Calculated properties

[DFT-PBEsol] AlB3N4 (space group P-43m): lowest optical phonon at the zone centre (negative if imaginary) = 454.7 cm⁻¹, mean lattice thermal conductivity at 300 K = 136.1 W/(m K), mean lattice thermal conductivity at 300 K with a single isotope of each element = 143.5 W/(m K)
[DFT-PBE] Li2ZrTeO6 (space group R3), +1.6% biaxial strain in the (0001) plane, other dimensions held: lowest optical phonon at the zone centre (negative if imaginary) = 131.3 cm⁻¹, mean electronic relative permittivity = 4.397, long-wavelength refractive index (mean over directions) = 2.097, birefringence (extraordinary less ordinary index) = 0.047
[PET-MAD-S 1.6 (machine-learned potential)] fluorite-type LaH2 (space group Fm-3m), +0.5% biaxial strain in the (001) plane: lowest optical phonon at the zone centre (negative if imaginary) = 793.5 cm⁻¹
[DFT-r2SCAN] HfNbC2 (space group No. 166), constrained to the HfZrC2 lattice: lowest optical phonon at the zone centre (negative if imaginary) = 112.2 cm⁻¹
[MACE-MPA-0 (machine-learned potential)] BiSbO2Se2 (space group No. 65) (remark: doubtful: it relaxed to a cell whose proportions differ from the given one's by over 8%): lowest optical phonon at the zone centre (negative if imaginary) = -60.29 cm⁻¹
[PW91] TiAgAl2 (space group P4/mmm): lowest optical phonon at the zone centre (negative if imaginary) = 145.8 cm⁻¹
[PET-OMat-S (machine-learned potential)] Nb4CrN5 (space group No. 139) (remark: not the ground state): lowest optical phonon at the zone centre (negative if imaginary) = -152.3 cm⁻¹
[PBE+D3(BJ)] 1T-SnSSe: lowest optical phonon at the zone centre (negative if imaginary) = 143.3 cm⁻¹